At the DFT-r2SCAN level, In₄Bi₂SeS (I4̄m2) shows a lattice constant a of 6.075 Å, a lattice constant c of 11.83 Å, a density of 7.514 g/cm³ and a mean distance to the nearest neighbour of 2.838 Å.

At the HSE06, on r2SCAN+rVV10's cells level, tungsten trioxide (P31c) shows a change in the HSE06 band gap for 1% of stretch in the plane of -171 meV.

At the DFT-r2SCAN level, Ca₂FeIr₄Si₃ (P4̄m2) shows a bulk modulus of 164 GPa.

At the r2SCAN+rVV10 with HSE06 band edges level, a N substitutional on Te (NTe) in CaYCuTeSe₂ (Cmcm) shows a unpaired electrons (charge 0) of 1 and a unpaired electrons (charge -1) of 0.00.